Calculated properties

Formula & Symmetry & Method & Total-energy difference E − E(ordered P-6m2) [meV atom⁻¹] \\
\hline
Cr$_2$CN & Pmma, no. 51 & PET-OMat-S (machine-learned potential) & 2.386 \\